{"compound": "YPb3", "space_group": "Pm-3m", "method": "MACE-MPA-0 (machine-learned potential)", "unit-cell volume [Å³]": 116.5, "number of atoms in the cell": 4}
{"compound": "AlInTlAgF6", "space_group": "F-43m, No. 216", "method": "AM05", "unit cell volume [Å³]": 616.8, "number of formula units Z": 4, "volume per atom [Å³]": 15.42}
{"compound": "Sc4GeO8", "space_group": "C2/m, No. 12", "method": "MACE-MPA-0 (machine-learned potential)", "unit cell volume (Z = 2) [Å³]": 320.4, "volume per atom [Å³]": 12.32}
{"compound": "Ga2SrGeN4", "space_group": "Ama2, No. 40", "method": "DFT-r2SCAN", "volume of the conventional unit cell [Å³]": 437.1, "number of atoms in the cell": 32}
{"compound": "Ba2Sb2O5", "space_group": "P21/c, No. 14", "method": "DFT-HSE06", "unit cell volume (18 atoms) [Å³]": 327.7}
{"compound": "Ta11Li7N16", "space_group": "P2/m, No. 10", "method": "DFT-r2SCAN", "unit cell volume [Å³]": 333.2, "number of atoms in the cell": 34, "volume per atom [Å³]": 9.800}
{"compound": "ZnCo2Gd3", "space_group": "P4/mmm, No. 123", "method": "PET-OMat-S (machine-learned potential)", "unit-cell volume (Z = 1) [Å³]": 125.5, "volume per atom [Å³]": 20.92}
{"compound": "GaAlCuAgTe4", "space_group": "I-4, No. 82", "method": "DFT-HSE06", "unit cell volume [Å³]": 466.6, "number of atoms in the cell": 16, "volume per atom [Å³]": 29.16}
{"compound": "NaAcPb2Se4", "space_group": "I4/mmm", "method": "r²SCAN+SOC", "conventional cell volume [Å³]": 475.7, "number of formula units Z": 2}
{"compound": "Ca2Pd", "space_group": "I4/mmm", "method": "DFT-PBEsol", "unit-cell volume [Å³]": 164.0, "number of formula units Z": 2}
{"compound": "CdNO3Br", "space_group": "Pna21, No. 33", "method": "r²SCAN+rVV10", "conventional cell volume (24 atoms) [Å³]": 402.2, "volume per atom [Å³]": 16.76}
{"compound": "WZrO5", "space_group": "I4mm, No. 107", "method": "DFT-PBEsol", "unit cell volume [Å³]": 272.8, "number of atoms in the cell": 14, "volume per atom [Å³]": 19.48}